First-principles data

Task: estimate the full matrix elements in PBEsol, on HSE06's bands result for CuBTe₂ (space group I4̄2d, tetragonal) (carriers: holes).
Answer: hole mobility from full matrix elements 3400 cm²/(V s)